Crystal; Space group; Method; Remark; Result
amorphous In70Sn25Ge5 oxide; -; r2SCAN+rVV10; a learned potential made the glass; density d 6.64 g/cc
Cd2HgZnTe4; P-4m2; r2SCAN; -; "ρ_calc 6.191 g/cc; mean nearest-neighbour distance 2.775 angstrom; a 4.555 angstrom; unit cell dimension c 12.95 angstrom; average of the 4 shortest interatomic distances from the Te site 2.795 angstrom"
melt-quenched amorphous Te72S12Ge9In7; -; r2SCAN+rVV10; a learned potential made the glass; "volumetric mass density 5.333 g/cc; elastic modulus (E) 20.055 GPa; average coordination number 2.578; mean bond length ⟨d⟩ 2.707 angstrom; formation energy -0.028 eV/atom"
amorphous Si73Sc20Ta7 oxide; -; a learned potential; -; "volumetric mass density 2.763 g/cc; number density 66.835 atoms/nm³; coordination number averaged over all cations 4.332"